formula & symmetry & functional & remark & net magnetic moment [μB/formula unit] \\
\hline
WMo2ReS8 & P3m1 & r²SCAN & another spin order may be lower & 0.92 \\
MnNi$_{3}$Ga & Cmmm & r²SCAN & - & 0.00 \\
CePa & I4$_{1}$/amd & r²SCAN & - & 0.00 \\
Ti$_{8}$Ga$_{4}$N & P6$_{3}$/mmc & r²SCAN & - & 0.00 \\
MnIr6Ni5 & P4/mmm & vdW-DF-cx & another spin order may be lower & 0.79 \\
Mn$_{3}$(SeO$_{3}$)$_{3}$·H$_{2}$O & P$\bar{1}$ & r²SCAN+U & - & 0.00 \\
InHf$_{3}$N$_{4}$ & Pm$\bar{3}$m & r²SCAN & - & 0.00 \\
TaCoIr & Imma & r²SCAN & another spin order may be lower & 1.56 \\
AgPtF$_{6}$ & P$\bar{1}$ & r²SCAN & - & 1.00 \\
Zn$_{2}$OS & P2$_{1}$ & r²SCAN+rVV10 & - & 0.00 \\
Cs$_{2}$InCrI$_{5}$Cl & I4mm & r²SCAN & not the ground state & 3.0 \\
La$_{4}$Al$_{6}$O$_{15}$ & C2/c & r²SCAN & - & 0.00 \\
Mn$_{3}$O$_{2}$(TeO$_{3}$)$_{2}$ & C2/m & r²SCAN+U+rVV10 & the magnetic order is undecided & 5.00 \\
FeCoCdPb & P4mm & GGA-PBEsol & another spin order may be lower & 3.43 \\
Ag$_{5}$BiO$_{4}$ & P2$_{1}$/c & r²SCAN & - & 0.00 \\
Pd$_{2}$TiO$_{6}$ & P4$_{2}$/mnm & r²SCANh & - & 0.00 \\
EuRuIrP2 & P3221 & PBE+U & another spin order may be lower & 7.01 \\
Zr$_{3}$Al & Pm$\bar{3}$n & GGA-PBEsol & - & 0.00 \\
Na$_{3}$Cu$_{2}$V$_{3}$F$_{22}$ & P$\bar{1}$ & r²SCAN+U+rVV10 & - & 0.00 \\
BaLu$_{2}$O$_{4}$ & Pnma & r²SCANh & - & 0.00 \\
CuCoF6 & C2/m & r²SCAN+U+rVV10 & - & 0.00 \\
BaGeF$_{6}$ (barium hexafluorogermanate) & R$\bar{3}$m & r²SCAN+rVV10 & - & 0.00 \\
SrFePbBi & I4/mmm & GGA-PBEsol & - & 0.00 \\
LaPd2In2 & P21/m & r²SCAN & - & 0.00 \\